| compound | symmetry | method | result |
|---|---|---|---|
| FePd6Al | Cmmm | DFT-r2SCAN | energy above hull (E_hull) 25 meV per atom; atomization energy per atom 4.49 eV atom⁻¹; density of states at the Fermi level 0.46 per eV per atom; unrenormalised electronic heat capacity coefficient 8.64 mJ/(mol K²); density 10.31 g/cm3 |
| AcFeCoSi2 | I-4m2 | DFT-r2SCAN | energy above hull (E_hull) 47 meV per atom; atomization energy per atom 4.91 eV atom⁻¹; density of states at the Fermi level 0.54 per eV per atom; unrenormalised electronic heat capacity coefficient 6.40 mJ/(mol K²); density 7.38 g/cm3; E_form (SOC) -0.468 eV atom⁻¹ |